| crystal | space group | theory | unit cell volume (36 atoms) [Å³] | volume per atom [Å³] |
|---|---|---|---|---|
| cubic Cs₂SiH₆ | Fm3̄m | GGA-PBEsol | 580.1 | 16.11 |